First-principles data

Al3CuSe5 (P1) by HSE06 → theoretical energy band gap 2.81 eV
lithium nitridoferrate(II) (Immm) by SOGGA (remark: doubtful: it includes the strain energy of another functional's geometry) → formation energy from the elements -0.26 eV/atom
La3Pt8Sn (R3m) by r2SCAN → N(EF) 0.55 per eV per atom
AlAs4Cd4Li (P-42m) by r²SCAN with spin-orbit coupling → E_inv (r2SCAN, negative for inverted bands) -0.61 eV
Ga3La2Zn6 (P-62m) by r2SCAN → average volume per atom 19.5 Å³ per atom
CdMg2S2Se (R3m) by r²SCAN-L → reciprocal of the direction-averaged inverse hole effective mass 0.511 m₀
SrLaAl3O7 (Cmm2) by r2SCAN → effective mass of electrons 0.52 m₀
AsSe6Ti2 (C2/m) by r²SCAN+rVV10 → lightness (L*) 64, CIELAB a* (+ red, − green) 2, CIELAB b* (+ yellow, − blue) 4, chroma (C*ab) 5